HSE06 run on Na2Ni(SeO4)2 (P-1) finished: computed minimum vertical gap between the valence and conduction bands = 4.86 eV
r2SCAN run on interface between RuO₂ and BeTe(110) finished: interfacial energy σ = -3.97 J/m²
r2SCAN+rVV10 with HSE06 band edges run on ordered InAs₀.₂₅P₀.₇₅ (Amm2, #38), Ge on the P site (Ge_{P}), 2b lattice site, (x, y, z) = (0.5, 0, 0.37), growth limit where this defect forms most easily finished: defect formation energy E^f for a mid-gap Fermi level = 0.69 eV
r2SCAN+rVV10 run on C₂₀H₂₆O₁₆Zn₂ (P-1, #2) finished: average partial charge on zinc by Bader partitioning = 1.43 e, average partial charge on hydrogen by Bader partitioning = 0.33 e, average partial charge on carbon by Bader partitioning = 0.43 e, average partial charge on oxygen by Bader partitioning = -1.25 e